DFT results

Ba₂SbAsO₆ (space group #225) was studied in DFT-LDA, where its polycrystalline transverse sound velocity equals 3.380 km/s and its θD from elastic constants equals 470.6 K.
Within GGA-PBEsol, CdSbO₂I (space group #11) is found to have a polycrystalline transverse sound velocity of 1.581 km/s and a θD from elastic constants of 194.3 K.
Within GGA-PBEsol, Cd₂MgCaSe₄ (space group #10) is found to have a polycrystalline transverse sound velocity of 2.338 km/s and a θD from elastic constants of 274.7 K.
Within MACE-MPA-0 (machine-learned potential), Zr₃PtNiAgAl₃ (space group #190) is found to have a polycrystalline transverse sound velocity of 2.393 km/s and a θD from elastic constants of 308.1 K.
Within GGA-PBEsol, InAl₄Sb₅ (space group #160) is found to have a polycrystalline transverse sound velocity of 2.434 km/s and a θD from elastic constants of 259.1 K.
Within r²SCAN, SrCu₂GeS₃Se (space group #1) is found to have a polycrystalline transverse sound velocity of 2.143 km/s and a θD from elastic constants of 254.7 K.
Within MACE-MPA-0 (machine-learned potential), Sr₄SbAs (space group #63) is found to have a polycrystalline transverse sound velocity of 2.050 km/s and a θD from elastic constants of 205.5 K.
Within GAM, CsAg₂Cl₃ (space group #71) is found to have a polycrystalline transverse sound velocity of 1.340 km/s and a θD from elastic constants of 143.0 K.